HSE06 + spin-orbit coupling predicts that the junction between InGaP (68.75% In) and InAlAs (31.25% In), coherently strained to (001)-oriented InP has a conduction band lineup (In0.3125Al0.6875As measured from In0.6875Ga0.3125P) of 0.410 eV, a valence band lineup (In0.6875Ga0.3125P measured from In0.3125Al0.6875As) of -0.030 eV, a calculated Eg(In0.6875Ga0.3125P) of 1.329 eV and a calculated Eg(In0.3125Al0.6875As) of 1.709 eV.

r2SCAN+rVV10 gives C12H26Cl2N2O4Pd (P-1, no. 2) a G of 8.7 GPa, an E of 22.3 GPa, a Poisson's ratio (μ) of 0.27, a density ρ of 1.90 g cm⁻³, a bulk modulus (K) of 15.9 GPa and a universal anisotropic index of 0.93.

BEEF-vdW predicts that In4GaPAs4 (Imm2) (-0.8% uniaxial strain along [010]) has a lowest zone-centre optic mode frequency (negative when imaginary) of 42.54 1/cm.

r2SCAN gives SrCa(CO3)2 (Pmc2_1, no. 26) (remark: signs depend on the cell's orientation) a piezoelectric strain coefficient d15 of 6.5 pC/N, a piezoelectric strain coefficient d24 of 3.2 pC/N, a piezoelectric strain coefficient d31 of 2.9 pC/N, a piezoelectric strain coefficient d32 of 2.9 pC/N and a piezoelectric strain coefficient d33 of -4.7 pC/N.

r2SCAN+rVV10 shifted to the HSE06 gap predicts that Ba4TeSeS2 (P2/m, no. 10) has a long-wavelength limit of the optical refractive index n∞ of 2.20, a high-frequency relative permittivity of 4.85, a RI at 589 nm of 2.35, a birefringence in the long-wavelength limit of 0.006, a birefringence at 589 nm of 0.008 and an optical absorption edge at 1 μm⁻¹ (direct transitions only) of 2.84 eV.

r2SCAN+rVV10 predicts that Zr2BCl2 (R-3m, no. 166) has a DOS at the Fermi level of 0.23 per eV per atom.

HSE06 gives Al2VO(BO3)2 (R32, no. 155) a calculated electronic band gap of 3.63 eV.

r2SCAN predicts that ZrW3Zn (P4/nmm, no. 129) has a G of 91 GPa and an E of 236 GPa.